Computed values

With r2SCAN, we obtain for SrVHTeO6 (space group P21/c) (at 300 K) a phonon thermal conductivity of 1.6 W m-1 K-1, an isotope-pure lattice thermal conductivity (LTC) of 1.6 W m-1 K-1, a lattice thermal conductivity κ_L for 100 nm grains of 1.4 W m-1 K-1, a lattice thermal diffusivity α_L of 0.75 mm²/s and a constant-volume heat capacity of 2.08 MJ/(m³ K).